Calculated properties

Pd2AuF6 (C2/m)
functional: r2SCAN+rVV10
CBM effective mass: 8.10 mₑ

monoclinic KC$_3$O$_4$N$_3$ (C2/m, No. 12), vacant O site ($\mathrm{Va_{O}}$), site 8j at 0.05 0.16 0.81, in equilibrium with the phases into which the crystal would decompose
functional: r2SCAN with HSE06 band edges
remark: Its formation energy is below zero at every Fermi level, so either the crystal takes up this defect in bulk, or a competing phase that would limit it isn't listed
defect formation energy E^f for a mid-gap Fermi level: -0.72 eV

tetragonal BeZnSi$_2$As$_4$ (I-4, No. 82), vacant Si site ($\mathrm{Va_{Si}}$), site 2b at 0 0 0.5, in the growth that favours it most
functional: r2SCAN with HSE06 band edges
remark: further charges may be stable
defect formation energy E^f for a mid-gap Fermi level: 2.13 eV

monoclinic GaRuO$_4$ (gallium ruthenium oxide) (P2$_1$/c, No. 14), XPS O 1s signal, reference: IrO2, in space group 136
functional: DFT (r2SCAN)
ΔBE (initial-state contribution): -2.00 eV

WRu2Pt4 (C2/m)
functional: DFT (r2SCAN)
first-neighbor distance r(Ru–Pt): 2.65 Å
first-neighbor distance r(W–Ru): 2.71 Å
shortest Pt–Pt bond length: 2.72 Å

tetragonal IrInO$_4$ (iridium indium oxide) (I4$_1$md, No. 109)
functional: TM
remark: doubtful: it includes the strain energy of another functional's geometry
enthalpy of formation: -1.07 eV atom⁻¹

rhombohedral Am$_4$Zr$_3$TiO$_{14}$ (americium zirconium titanium oxide) (R-3m, No. 166)
functional: DFT (r2SCAN)
E above hull: 5 meV/atom
E$_{coh}$: 6.71 eV atom⁻¹
density: 8.55 g/cc
formation energy with SOC: -3.518 eV atom⁻¹

tetragonal K$_2$PbSnTe$_4$ (potassium lead tin telluride) (I-42m, No. 121)
functional: r2SCAN+rVV10
electric field gradient V$_{zz}$ at K: -1.16 ×10²¹ V/m²
asymmetry parameter of the electric field gradient at K: 0.62
magnitude of e²qQ/h at the K site: 1.69 MHz
K NQR frequency ν$_{NQR}$ (highest line): 0.900 MHz
electric field gradient V$_{zz}$ at Pb: -11.0 ×10²¹ V/m²
asymmetry parameter of the electric field gradient at Pb: 0.00

hexagonal YIr$_3$B$_2$ (yttrium iridium boride) (P6/mmm, No. 191)
functional: DFT (r2SCAN)
Δ$_{SC}$: 0.97 meV
relative spread of SC gap values: 95 %
London penetration length: 63 nm
superconducting coherence length: 62 nm
electronic specific heat coefficient γ including electron-phonon enhancement: 8.5 mJ/(K² mol of formula units)
total DOS at the Fermi level (both spins): 0.30 per eV per atom

Mg2MnIBr5 (Cm), spins ferromagnetic
functional: r2SCAN+rVV10
magnetic moment per atom: 0.56 μB/atom

monolayer ZrSe$_2$/Cu (111)
functional: r2SCAN+rVV10
work of adhesion W$_{adh}$ for rigid separation: 1.05 J m⁻²
monolayer–substrate separation: 2.34 Å
work function Φ of the contact: 4.91 eV
vacuum level shift on adding the 2D layer: 0.0660 eV

spinel CdAl2O4 (Fd-3m)
functional: hybrid DFT (HSE06)
calculated band gap E$_g$: 4.49 eV